Sr-Hg-Pb compound SrHgPb (space group P63mc, No. 186), (10-10) surface plane, HgPb-terminated, with HgPb beneath by r2SCAN meta-GGA -> electron work function 4.35 eV
Ho2Al3Si2 (holmium aluminum silicide) (space group C2/m, No. 12), (001) surface plane, Si-terminated, with Ho beneath by r2SCAN meta-GGA -> electron work function 3.81 eV
Ta2CoSi2 (space group C2/m), (20-1) surface by r2SCAN meta-GGA -> electron work function 4.38 eV
WBe12 (space group I4/mmm), (110) surface, ending in 2 Be over 2 Be and WBe2 by r2SCAN meta-GGA -> electron work function 4.53 eV
BaRh2GeP (space group I4mm, No. 107), (100) surface plane, 6.0 Å thick by HSE06 hybrid DFT -> electron work function 3.34 eV
Li-Ir-In compound LiIrIn2 (space group Fm-3m, No. 225), (210) surface plane by r2SCAN+rVV10 -> electron work function 3.83 eV
V-Co compound VCo (space group Pm-3m, No. 221), (221) surface plane by r2SCAN meta-GGA -> electron work function 4.05 eV
Er3FeSi3 (erbium iron silicide) (space group C2/m, No. 12), (001) surface plane, ErSi-terminated, with ErSi beneath by r2SCAN meta-GGA -> electron work function 3.12 eV
Heusler Rh2TiSn, (110) surface plane by r2SCAN meta-GGA -> electron work function 4.33 eV
Ba2SnSb3 (barium tin antimonide) (space group Pnma, No. 62), (101) surface plane by r2SCAN+rVV10 -> electron work function 3.62 eV
Ta4CoC2 (tantalum cobalt carbide) (space group Cmcm, No. 63), (130) surface plane by r2SCAN meta-GGA -> electron work function 4.42 eV
La-Al-Sn compound La9AlSn2 (space group P4/mmm, No. 123), (101) surface plane, terminated by 2 La, with LaSn, 2 La and LaSn beneath by r2SCAN meta-GGA -> electron work function 2.62 eV
In3Sb2 (indium antimonide) (space group P-3m1, No. 164), (10-10) surface plane, 4.2 Å thick by MGGAC (remark: doubtful) -> electron work function 4.43 eV
Sc-Cu-Al compound Sc2CuAl (space group P4/mmm, No. 123), (100) surface plane, terminated by 2 Sc, with CuAl beneath by r2SCAN meta-GGA -> electron work function 3.23 eV
Gd3Co2Ge4 (gadolinium cobalt germanide) (space group C2/m, No. 12), (001) surface plane, terminated by a half layer of Ge, with Gd beneath by r2SCAN meta-GGA -> electron work function 3.54 eV
Zr-Nb-Zn compound Zr2NbZn (space group P4/mmm, No. 123), (001) surface plane, terminated by a half layer of Zn, with Zr beneath by r2SCAN meta-GGA -> electron work function 4.16 eV
Sc3ZnAl7Ge (scandium zinc aluminum germanide) (space group P-1, No. 2), (20-1) surface plane by r2SCAN meta-GGA -> electron work function 4.27 eV
Sr2AgZn7 (space group P-4m2), (001) surface, ending in Sr over Zn and 2 Zn by r2SCAN meta-GGA -> electron work function 2.28 eV
ReAlGe (rhenium aluminum germanide) (space group P4/nmm, No. 129), (001) surface plane by r2SCAN meta-GGA -> electron work function 4.79 eV
Y3PSb2 (space group I4/mmm, No. 139), (001) surface plane, 8.9 Å thick by r2SCAN+SOC -> electron work function 4.20 eV
Pd2AsSe (space group P21/c), (001) surface, 5.7 Å film by HSE06 hybrid DFT -> electron work function 5.09 eV
W-Rh-Cu compound WRh2Cu, film with its surfaces parallel to the (100) planes, film thickness ca. 8 Å, Miller indices {110} in the underlying tetragonal lattice, Ni substitution at the outermost Cu positions by DFT (PBEsol) -> electron work function 4.96 eV
Pd2B (space group Pnnm), (110) surface, 13.8 Å film by r2SCAN meta-GGA -> electron work function 4.30 eV
CaGaAl2, (001) film, about 11 Å thick (on the ordered crystal's own axes), with Sn for the outermost Al by r2SCAN meta-GGA -> electron work function 4.21 eV